First-principles data

1. Bi2In2Sb2Te9, Cd substitutional on Bi (CdBi) in a sheet, 1 in 4: DFT (PBEsol) lattice constant a 4.229 Å, unit-cell parameter b 11.23 Å, height difference Δz between the highest and lowest atoms 7.434 Å, average bond length at the dopant site (6 nearest neighbors) 3.037 Å, relative change in area per atom -1.516 %
2. V2CoIr2CuAl2 [P-4m2, #115]: r2SCAN meta-GGA Cu 3d PDOS per atom integrated over occupied states 9.7, mean energy of the filled copper 3d states measured from the Fermi level -3.51 eV, Al 3p PDOS per atom integrated over occupied states 2.6, mean energy of the filled aluminum 3p states measured from the Fermi level -4.22 eV